DFT results

beta-sodium lithium sulfate was studied in r2SCAN, where its switching energy barrier ΔE (upper limit) equals 171 meV per atom, its polar double-well depth (upper bound) equals 171 meV per atom, its upper bound on the ideal switching field equals 107 MV/cm and its E_nonpolar − E_polar equals 171 meV per atom.